Simulation summary

| formula | space group | theory | result | experimental value |
|---|---|---|---|---|
| ordered Sr0.5Ca0.5Po | R-3m | r2SCAN+rVV10 shifted to the HSE06 gap | refractive index at 589 nm (E ⊥ c) 2.92; refractive index n in the crystallographic c direction at λ = 589 nm 2.93 | - |
| Bi3AlO6 | Cmc21 | r2SCAN shifted to the HSE06 gap + SOC | refractive index na at 589 nm 2.55; refractive index for 589 nm light polarised parallel to the b-axis 2.51; refractive index n in the crystallographic c direction at λ = 589 nm 2.53 | - |
| C12H13O9Rb | P-1 | r2SCAN+rVV10 shifted to the HSE06 gap | index of refraction at 589 nm along a principal axis tilted 10° from b 1.63; n (λ = 589 nm, E at 20° to a) 1.67; principal refractive index at 589 nm (axis inclined 34° to c) 1.68 | - |
| Li2MnV(P2O7)2 | P1 | r2SCAN+U shifted to the HSE06 gap | index of refraction at 589 nm along a principal axis tilted 42° from b 1.68; n (λ = 589 nm, E at 34° to a) 1.80; index of refraction at 589 nm along a principal axis tilted 49° from b 2.66 | - |
| PbNpBr6 | C2/m | r2SCAN+rVV10 shifted to the HSE06 gap | refractive index for 589 nm light polarised parallel to the b-axis 2.05; principal refractive index at 589 nm (axis inclined 41° to c) 2.16; n (λ = 589 nm, E at 24° to a) 2.19 | - |
| K2ThCl8 (potassium thorium chloride) | C2/m | r2SCAN+rVV10 shifted to the HSE06 gap | refractive index for 589 nm light polarised parallel to the b-axis 1.60; n (λ = 589 nm, E at 20° to a) 1.61; principal refractive index at 589 nm (axis inclined 45° to c) 1.86 | - |
| CsSrTmBr6 (cesium strontium thulium bromide) | P312 | r2SCAN+rVV10 shifted to the HSE06 gap | refractive index at 589 nm (E ⊥ c) 1.72; refractive index n in the crystallographic c direction at λ = 589 nm 1.71 | - |
| K3Er3NpS8 (potassium erbium neptunium sulfide) | R-3m | r2SCAN+rVV10 shifted to the HSE06 gap | refractive index at 589 nm (E ⊥ c) 2.22; refractive index n in the crystallographic c direction at λ = 589 nm 2.05 | - |
| RbAg2TiF8 (rubidium silver titanium fluoride) | P-1 | r2SCAN shifted to the HSE06 gap | principal refractive index at 589 nm (axis inclined 12° to c) 1.16; n (λ = 589 nm, E at 8° to a) 1.62; refractive index at 589 nm nearly normal to the ac plane 1.76 | - |
| CsNpF8 (cesium neptunium fluoride) | P4/nmm | r2SCAN shifted to the HSE06 gap | refractive index at 589 nm (E ⊥ c) 1.93; refractive index n in the crystallographic c direction at λ = 589 nm 1.92 | - |
| Na6W6O19(SeO3)2 | C2 | r2SCAN shifted to the HSE06 gap | principal refractive index at 589 nm (axis inclined 11° to c) 2.05; n (λ = 589 nm, E at 20° to a) 2.11; refractive index for 589 nm light polarised parallel to the b-axis 2.12 | - |
| FrCmCl4 | P-1 | r2SCAN+rVV10 shifted to the HSE06 gap | index of refraction at 589 nm along a principal axis tilted 30° from b 1.75; n (λ = 589 nm, E at 40° to a) 1.77; n(589 nm) nearly ⊥ ab 1.78 | - |
| Fe2SnBr8 (iron tin bromide) | C2/m | r2SCAN+U+rVV10 shifted to the HSE06 gap | refractive index for 589 nm light polarised parallel to the b-axis 2.13; principal refractive index at 589 nm (axis inclined 6° to c) 3.00; refractive index n for 589 nm light polarised nearly normal to the b–c plane 2.79 | - |
| Li4CuNBr2 | Immm | r2SCAN shifted to the HSE06 gap | refractive index na at 589 nm 2.42; refractive index for 589 nm light polarised parallel to the b-axis 1.95; refractive index n in the crystallographic c direction at λ = 589 nm 1.91 | - |
| C8H18N2NiP2S2 | P21/c | r2SCAN+rVV10 shifted to the HSE06 gap | principal refractive index at 589 nm (axis inclined 46° to c) 1.75; refractive index for 589 nm light polarised parallel to the b-axis 1.75; n (λ = 589 nm, E at 24° to a) 1.98 | - |
| Tl2U3O8(TeO3)2 | P-1 | r2SCAN shifted to the HSE06 gap | n(589 nm) nearly ⊥ ab 1.98; n (λ = 589 nm, E at 38° to a) 2.04; index of refraction at 589 nm along a principal axis tilted 29° from b 2.09 | - |
| Ba3SbBO3 | P63/mmc | r2SCAN+rVV10 shifted to the HSE06 gap | refractive index at 589 nm (E ⊥ c) 2.52; refractive index n in the crystallographic c direction at λ = 589 nm 2.59 | - |
| Rb4La3CeO8 (rubidium lanthanum cerium oxide) | R-3m | r2SCAN+U shifted to the HSE06 gap | refractive index at 589 nm (E ⊥ c) 1.89; refractive index n in the crystallographic c direction at λ = 589 nm 1.82 | - |
| CsK2BP2 | C2/c | r2SCAN+rVV10 shifted to the HSE06 gap | principal refractive index at 589 nm (axis inclined 42° to c) 2.05; refractive index for 589 nm light polarised parallel to the b-axis 2.06; n (λ = 589 nm, E at 22° to a) 3.00 | - |
| YCuS2 (yttrium copper sulfide) | P212121 | r2SCAN shifted to the HSE06 gap | refractive index na at 589 nm 2.80; refractive index for 589 nm light polarised parallel to the b-axis 3.02; refractive index n in the crystallographic c direction at λ = 589 nm 2.98 | - |
| CaB4Se7 | Pmn21 | r2SCAN shifted to the HSE06 gap | refractive index na at 589 nm 2.75; refractive index for 589 nm light polarised parallel to the b-axis 2.70; refractive index n in the crystallographic c direction at λ = 589 nm 2.74 | - |
| C5H9N9O2S | P-1 | r2SCAN+rVV10 shifted to the HSE06 gap | n (λ = 589 nm, E at 43° to a) 1.53; principal refractive index at 589 nm (axis inclined 20° to c) 1.86; index of refraction at 589 nm along a principal axis tilted 38° from b 2.00 | - |
| 6H-Ba4Ta2O9 | P63/m | r2SCAN shifted to the HSE06 gap | refractive index at 589 nm (E ⊥ c) 1.96; refractive index n in the crystallographic c direction at λ = 589 nm 1.89 | - |
| Fr2ThF6 (francium thorium fluoride) | P-62m | r2SCAN shifted to the HSE06 gap | refractive index at 589 nm (E ⊥ c) 1.59; refractive index n in the crystallographic c direction at λ = 589 nm 1.61 | - |
| C10H10LiNO3 | C2 | r2SCAN+rVV10 shifted to the HSE06 gap | principal refractive index at 589 nm (axis inclined 31° to c) 1.70; refractive index for 589 nm light polarised parallel to the b-axis 1.95; n (λ = 589 nm, E at 54° to a) 2.02 | - |
| CsTlAsH | P3m1 | r2SCAN+rVV10 shifted to the HSE06 gap | refractive index at 589 nm (E ⊥ c) 3.78; refractive index n in the crystallographic c direction at λ = 589 nm 2.90 | - |
| NaTeF5 | Pnma | r2SCAN shifted to the HSE06 gap | refractive index na at 589 nm 1.56; refractive index for 589 nm light polarised parallel to the b-axis 1.56; refractive index n in the crystallographic c direction at λ = 589 nm 1.47 | - |
| Cu10MgO2(PO4)6 | P-1 | r2SCAN shifted to the HSE06 gap | n(589 nm) nearly ⊥ ab 1.77; n (λ = 589 nm, E at 15° to a) 1.89; index of refraction at 589 nm along a principal axis tilted 15° from b 1.92 | - |
| GeTe (germanium monotelluride) | Pnma | r2SCAN+rVV10 shifted to the HSE06 gap | refractive index na at 589 nm 4.28; refractive index for 589 nm light polarised parallel to the b-axis 6.40; refractive index n in the crystallographic c direction at λ = 589 nm 5.21 | GeTe (R3m): refractive index 6, refractive index 6 (polycrystal, 298 K, zero-frequency limit, electronic part only) |
| CsAlTe2 (cesium aluminum telluride) | C2/c | r2SCAN+rVV10 shifted to the HSE06 gap | refractive index n for 589 nm light polarised nearly normal to the b–c plane 2.31; refractive index for 589 nm light polarised parallel to the b-axis 2.36; principal refractive index at 589 nm (axis inclined 3° to c) 2.45 | - |
| Sr3FeSbO7 | I4mm | r2SCAN+U shifted to the HSE06 gap | refractive index at 589 nm (E ⊥ c) 2.01; refractive index n in the crystallographic c direction at λ = 589 nm 1.99 | - |
| ScIn3S6 (scandium indium sulfide) | P21/m | r2SCAN shifted to the HSE06 gap | principal refractive index at 589 nm (axis inclined 41° to c) 3.01; refractive index for 589 nm light polarised parallel to the b-axis 3.17; n (λ = 589 nm, E at 19° to a) 3.25 | - |